Computed values

GFN1-xTB (tight binding) predicts that cubic AgCu7 in No. 225 has a longitudinal wave speed c_L in a polycrystal of 3.794 km s⁻¹, a transverse acoustic velocity v_T in polycrystalline form of 1.724 km s⁻¹ and a Debye temperature from elastic constants of 237.0 K.

PBEsol gives tetragonal CrSrO2 in No. 123 (remark: not the ground state) a longitudinal wave speed c_L in a polycrystal of 6.244 km s⁻¹, a transverse acoustic velocity v_T in polycrystalline form of 3.540 km s⁻¹ and a Debye temperature from elastic constants of 495.1 K.

SOGGA predicts that cubic Mg3GeO in No. 221 has a longitudinal wave speed c_L in a polycrystal of 6.768 km s⁻¹, a transverse acoustic velocity v_T in polycrystalline form of 4.151 km s⁻¹ and a Debye temperature from elastic constants of 555.5 K.

SevenNet-l3i5 (machine-learned potential) gives cubic TaHf3CN3 in No. 221 a longitudinal wave speed c_L in a polycrystal of 5.715 km s⁻¹, a transverse acoustic velocity v_T in polycrystalline form of 3.048 km s⁻¹ and a Debye temperature from elastic constants of 448.1 K.

LDA predicts that cubic ZnPtVLi in No. 216 (constrained to the LiNbPtZn lattice) has a longitudinal wave speed c_L in a polycrystal of 4.457 km s⁻¹, a transverse acoustic velocity v_T in polycrystalline form of 2.481 km s⁻¹ and a Debye temperature from elastic constants of 342.2 K.